First-principles data

Q: What does HSE06 give for SrMgO4 in C2 (+1.5% biaxial strain in the (100) plane)?
A: The cell volume per atom is 12.5 Å3/atom.

Task: estimate the HSE06+SOC result for holes in Li2B2Se5 in C2/c.
Answer: maximum S²σ/τ at 300 K for abs(S) ≥ 100 μV/K 4.6 ×10¹⁰ W/(m K² s)

Task: estimate the HSE06 result for MgAl2Te2Se2 in P1.
Answer: calculated bandgap energy 3.07 eV

Q: What does r²SCANh give for Y₈Ti₄Sn₃SiO₂₈ in P2/m, no. 10?
A: The enthalpy of formation is -3.33 eV per atom.